Compound & Space group & Functional & Remark & Result \\
\hline
Cu$_3$Ta & No. 221 & HSE12 & without LO-TO splitting & maximum zone-center phonon frequency (no LO-TO splitting) 147 cm⁻¹ \\
Mg3Au4In7 & C2/m & r2SCAN & - & volume per atom 22.2 Å³ per atom \\
FePd$_9$Ta$_2$ & No. 123 & r2SCAN & - & Ta–Pd nearest-neighbor distance 2.68 Å; d$_{NN}$(Pd–Pd) 2.75 Å; Fe–Pd nearest-neighbor distance 2.77 Å \\
AgAl$_5$La & No. 123 & r2SCAN & - & unscreened Drude plasma energy 5.26 eV; minimum unscreened ħω_p over polarizations 4.02 eV; energy of the lowest plasmon mode 13.84 eV; solar-weighted absorptance of an optically thick sample 35 %; visible light transmission (VLT) through a 10 nm film 14 %; width of the hyperbolic frequency range 0.00 eV \\